Within PET-OMat-S (machine-learned potential), CoCu (P-6m2) is found to have a unit-cell volume of 22.69 Å³ and a number of atoms in the cell of 2.

Within PET-OMAD-S (machine-learned potential), Rb2SeBr6 (Fm-3m) is found to have a volume of the unit cell of 1148 Å³ and a number of atoms in the cell of 36.

Within TM, ordered In0.25Al0.75P (Pmm2) is found to have a volume of the unit cell (8 atoms) of 171.0 Å³.

AuCuIn2Te4 (I-42m) was studied in LDA, where its unit-cell volume equals 483.9 Å³ and its number of atoms in the cell equals 16.

Within r2SCAN, V2CrNi (P42/mmc) is found to have a volume of the conventional unit cell of 99.04 Å³, a number of formula units Z of 2 and a volume per atom of 12.38 Å³.

Within PBEsol, Ni3Ag2Cu2 (C2/m) is found to have a unit cell volume of 173.5 Å³ and a number of atoms in the cell of 14.

Within r2SCAN+rVV10, Ca(SCN)2 (C2/c) is found to have a unit cell volume of 470.1 Å³ and a number of atoms in the cell of 28.

K4NaInS4 (I222) was studied in r2SCAN+rVV10, where its cell volume V (20 atoms) equals 576.0 Å³.

LaIn2SbTe6 (Pm) was studied in rVV10, where its unit-cell volume (Z = 1) equals 378.3 Å³ and its volume per atom equals 37.83 Å³.

NaLi2Ag3C6 (R32) was studied in r2SCAN, where its cell volume (hexagonal axes, Z = 3) equals 646.8 Å³ and its volume per atom equals 17.97 Å³.

Within PBEsol, NaLiTa2O6 (R3) is found to have a volume of the unit cell (hexagonal axes) of 341.5 Å³, a number of formula units Z of 3 and a volume per atom of 11.38 Å³.

TiMo (Pm-3m) was studied in EAM (force field), where its unit cell volume (Z = 1) equals 32.75 Å³.

Sc3Sn (P63/mmc) was studied in vdW-DF3-opt1, where its volume of the conventional unit cell equals 175.5 Å³, its number of formula units Z equals 2 and its volume per atom equals 21.94 Å³.

Within PBEsol, Rb3CrSe4 (I-43m) is found to have a volume of the unit cell (Z = 2) of 531.6 Å³.

Within r2SCAN, CaTeO4 (Pbcn) is found to have a volume of the conventional unit cell (Z = 4) of 332.4 Å³.

SrCu2O3 (Cmmm) was studied in r2SCAN, where its volume of the unit cell (12 atoms) equals 158.3 Å³.